TiTa6Mo5 (space group Cmmm) was studied in r2SCAN, where its modulus of the Ti atomic spin moment with SO coupling equals 0.41 μB and its total ms (with SOC) equals 0.72 μB per formula unit. Rh3Pt (space group I4/mmm) was studied in r²SCAN+SOC, where its theoretical VBM–CBM gap equals 0.00 eV. CsNaOsO4 (space group I-4) was studied in r2SCAN, where its zz component of the Cs electric-field-gradient tensor in its principal axis system equals -2.99 ×10²¹ V/m², its cesium electric field gradient (EFG) asymmetry parameter equals 0.00, its modulus of the cesium nuclear quadrupole coupling e²Qq/h equals 0.248 MHz, its highest nuclear quadrupole resonance frequency of cesium equals 0.053 MHz, its zz component of the Na electric-field-gradient tensor in its principal axis system equals -0.049 ×10²¹ V/m² and its sodium electric field gradient (EFG) asymmetry parameter equals 0.00. La6MgCo3 (space group Cmc2_1) was studied in r2SCAN, where its density of states at the Fermi energy equals 0.78 per eV per atom.